Calculated properties

Fe2CoNiB2 (space group Cm) / WC (remark: another spin order may be lower) / net moment per formula unit: 5.37 μB
Cs2Mn3Te4 (space group Ibam) / r2SCAN+rVV10 / net moment: 0.00 μB/formula unit
HfNbBi2 (space group Amm2) / r2SCAN+D4 / magnetic moment per formula unit: 0.00 μB
SmN (space group Fm-3m) / r2SCAN meta-GGA (remark: 4f moments left out) / net moment per formula unit: 0.00 μB
NaMgHfH5 (space group R3m) / r2SCAN meta-GGA / net moment: 0.00 μB/formula unit
YZr2Co3Sb2Te (space group P3m1) / r2SCAN meta-GGA / net magnetic moment: 0.00 μB per formula unit
Al4O3 (space group Pmc21) / r2SCAN+rVV10 / net moment per formula unit: 0.00 μB
LiScI4 (space group C2) / DFT (PBE) / M_tot: 0.00 μB per formula unit
BaSc8As4Se6 (space group Cmcm) / r2SCAN meta-GGA / net magnetic moment: 0.00 μB/formula unit
Pt2Co3NiCu6 (space group Cm) / r2SCAN meta-GGA (remark: another spin order may be lower) / total spin moment per formula unit: 6.60 μB
LiRuAs2O6 (space group R3) / r2SCAN meta-GGA (remark: not the ground state; doubtful) / total magnetic moment per formula unit: 3.0 μ_B
Cs2V2Br5Cl (space group Amm2) / r2SCAN meta-GGA (remark: not the ground state) / magnetic moment: 6.0 μB/formula unit
TiTaBi2 (space group C2/m) / r2SCAN+rVV10 / total magnetic moment per formula unit: 0.00 μB
PtCu (space group Pm-3m) / r2SCAN meta-GGA / total spin moment per formula unit: 0.00 μB
ZnCoP2O7 (space group P1) / HSE06 hybrid DFT (remark: another spin order may be lower) / total magnetic moment per formula unit: 3.00 μB
MgCo4P12O36 (space group P1) / r2SCAN+U / total spin moment: 14.00 μB per formula unit
MgBeSe2 (space group P-4m2) / r2SCAN+rVV10 / magnetic moment: 0.00 μB per formula unit
Ta7Fe6 (space group R-3m) / WC (remark: other calculations of this phase find no net moment) / net moment: 6.39 μB/formula unit
Ni2InP (space group Pmmn) / DFT (PBEsol) / magnetic moment: 0.00 μB per formula unit
TlAg2Zn2(AsO4)3 (space group I41/acd) / r2SCAN meta-GGA / net magnetic moment: 0.00 μB per formula unit
Y5Cu4Sb3 (space group P-3m1) / r2SCAN meta-GGA / total magnetic moment: 0.00 μB/formula unit
Cs2SbAs (space group P212121) / r2SCAN+rVV10 / total spin moment: 0.00 μB per formula unit
Fr2NpBr6 (space group Fm-3m) / r2SCAN+rVV10 / net magnetic moment: 0.00 μB per formula unit
Ti2CoPd9 (space group P4/mmm) / r2SCAN meta-GGA / total magnetic moment: 0.00 μB/formula unit
Cs2TlGaH4 (space group Amm2) / r2SCAN meta-GGA / net moment: 0.00 μB/formula unit
Pb2MnCl6 (space group P4_2/mnm) / r2SCAN+U+rVV10 / magnetic moment per formula unit: 0.00 μB
Fe3Ni (space group P4/mmm) / vdW-DF-cx / magnetic moment: 8.35 μB/formula unit
LuScF6 (space group Fm-3m) / r2SCAN meta-GGA / magnetic moment: 0.00 μB per formula unit
Cd2FePO6 (space group Cmc2_1) / r2SCAN meta-GGA / total magnetic moment: 0.00 μB/formula unit
Fe5Ga (space group P4/mmm) / DFT (PBEsol) (remark: another spin order may be lower) / magnetic moment per formula unit: 10.18 μB
Ni5Be4Si4 (space group P-43m) / r2SCAN meta-GGA / total magnetic moment per formula unit: 0.00 μB
Sr3Fe2O4F2 (space group I4/mmm) / HSE06 hybrid DFT (remark: another spin order may be lower) / total spin moment per formula unit: 8.00 μB